DFT results

compound; symmetry; method; result
Bi3InS6; No. 160; r²SCAN and r²SCAN+rVV10; "max. EO coefficient rij 1.70 pm/V; maximum electro-optic figure of merit n³r 45.4 pm/V; maximum electro-optic figure of merit n³r/ε (ε along the field) 3.54 pm/V"
Ag2SiTe3; No. 36; r²SCAN and r²SCAN+rVV10; "max. EO coefficient rij 8.59 pm/V; maximum electro-optic figure of merit n³r 323 pm/V; maximum electro-optic figure of merit n³r/ε (ε along the field) 24.2 pm/V"
AgZn2AlS4; No. 121; DFT (r2SCAN); "max. EO coefficient rij 2.00 pm/V; maximum electro-optic figure of merit n³r 25.2 pm/V; maximum electro-optic figure of merit n³r/ε (ε along the field) 3.04 pm/V"
Pb9TiO11; No. 75; r²SCAN and r²SCAN+rVV10; "max. EO coefficient rij 0.63 pm/V; maximum electro-optic figure of merit n³r 9.07 pm/V; maximum electro-optic figure of merit n³r/ε (ε along the field) 0.80 pm/V"
GaAsO4; C2221; DFT (r2SCAN); "max. EO coefficient rij 0.37 pm/V; maximum electro-optic figure of merit n³r 1.71 pm/V; maximum electro-optic figure of merit n³r/ε (ε along the field) 0.36 pm/V"
Sr4Bi6O19; No. 197; DFT (r2SCAN); "max. EO coefficient rij 0.71 pm/V; maximum electro-optic figure of merit n³r 6.65 pm/V; maximum electro-optic figure of merit n³r/ε (ε along the field) 0.47 pm/V; refr. index 2.113"
BaAg2ZrS4; No. 23; r²SCAN and r²SCAN+rVV10; "max. EO coefficient rij 6.58 pm/V; maximum electro-optic figure of merit n³r 109 pm/V; maximum electro-optic figure of merit n³r/ε (ε along the field) 8.34 pm/V"